First-principles data

According to r²SCAN, Cs2GaCl5 in I4mm has a unit cell volume (16 atoms) of 555.7 Å³.
According to WC, AlTaO4 in Cmmm has a unit cell volume of 124.3 Å³, a number of atoms in the cell of 12 and a volume per atom of 10.36 Å³.
At the HSE06 level, EuAgSn3 in I4mm shows a unit cell volume of 279.5 Å³, a number of formula units Z of 2 and a volume per atom of 27.95 Å³.
According to LDA, Pb3SnSe4 in P4mm has a unit cell volume of 213.2 Å³, a number of atoms in the cell of 8 and a volume per atom of 26.65 Å³.
According to SCAN+rVV10, ordered Al0.75In0.25Sb in P-43m has a unit cell volume of 243.5 Å³ and a number of atoms in the cell of 8.
According to r²SCAN, PdPtAg in P-3m1 has a unit cell volume (6 atoms) of 94.08 Å³.
According to OFR2, Ag2CdSnSSe3 in Cm has a unit cell volume of 423.4 Å³, a number of formula units Z of 2 and a volume per atom of 26.46 Å³.
At the LDA level, Al3PO7 in R3m shows a unit cell volume (hexagonal axes) of 327.1 Å³, a number of atoms in the cell of 33 and a volume per atom of 9.913 Å³.
At the PET-OMAD-S (machine-learned potential) level, RuZr2N3 in P-3m1 shows a unit cell volume (6 atoms) of 65.22 Å³ and a volume per atom of 10.87 Å³.
According to r2SCAN+rVV10, KZnAs in P-6m2 has a unit cell volume of 77.58 Å³, a number of formula units Z of 1 and a volume per atom of 25.86 Å³.
At the r²SCAN level, Ti3AuO in Pm-3m shows a unit cell volume (Z = 1) of 70.00 Å³ and a volume per atom of 14.00 Å³.
According to PBE, FePt2Ni in Pmmm has a unit cell volume (Z = 1) of 54.76 Å³ and a volume per atom of 13.69 Å³.
According to MACE-MPA-0 (machine-learned potential), Mg2RuAl in P6_3/mmc has a unit cell volume (8 atoms) of 143.8 Å³.
According to PBEsol, MnFeAl in P4/nmm has a unit cell volume of 68.50 Å³, a number of formula units Z of 2 and a volume per atom of 11.42 Å³.
At the r2SCAN+D3(BJ) level, W4Te3 in R-3m shows a unit cell volume (hexagonal axes) of 829.5 Å³ and a number of formula units Z of 6.
At the PBEsol level, FeMg2 in Cmcm shows a unit cell volume of 204.2 Å³ and a number of atoms in the cell of 12.
At the SevenNet-l3i5 (machine-learned potential) level, MnPt15 in Pm-3m shows a unit cell volume (16 atoms) of 250.8 Å³ and a volume per atom of 15.68 Å³.
According to PET-OMat-S (machine-learned potential), Y2TiNb3Ge4 in C222 has a unit cell volume (Z = 2) of 392.7 Å³ and a volume per atom of 19.64 Å³.
According to MACE-MPA-0+D3(BJ) (machine-learned potential), Mg6SeTe5 in Cm has a unit cell volume of 762.4 Å³ and a number of atoms in the cell of 24.
At the LAK level, KBeP in P-6m2 shows a unit cell volume (Z = 1) of 62.34 Å³ and a volume per atom of 20.78 Å³.
According to PBE, SrGeMoO6 in P312 has a unit cell volume of 124.2 Å³ and a number of formula units Z of 1.
According to PBE, wurtzite BP in P63mc has a unit cell volume (4 atoms) of 47.83 Å³ and a volume per atom of 11.96 Å³.
According to r²SCAN, CuAgCr2Sn2Se8 in Imm2 has a unit cell volume (28 atoms) of 643.9 Å³.
At the r²SCAN level, BaAl2O3(TeO3) in P-1 shows a unit cell volume (Z = 8) of 1098 Å³ and a volume per atom of 13.73 Å³.
According to PBEsol, cubic trivanadium silicide has a unit cell volume of 100.5 Å³ and a number of atoms in the cell of 8.
At the LDA level, Sc2AlO in P6_3/mmc shows a unit cell volume (Z = 2) of 119.1 Å³.
At the PBE+D3(BJ) level, ordered GaAs0.75P0.25 in P-43m shows a unit cell volume of 180.0 Å³ and a number of atoms in the cell of 8.
According to r²SCAN, ordered Sn0.8Si0.2 in P-1 has a unit cell volume (10 atoms) of 317.1 Å³ and a volume per atom of 31.71 Å³.
At the r²SCAN level, Co15RuAl15B in Pc shows a unit cell volume (Z = 2) of 718.7 Å³.
According to GFN1-xTB (tight binding), Ge7C in P-43m has a unit cell volume (8 atoms) of 170.1 Å³.
At the HSEsol level, Cs2SnP2Se6 in P2_1/c shows a unit cell volume (44 atoms) of 1453 Å³ and a volume per atom of 33.03 Å³.
According to r2SCAN+rVV10, LaRhGa4 in Pmma has a unit cell volume of 224.0 Å³, a number of atoms in the cell of 12 and a volume per atom of 18.67 Å³.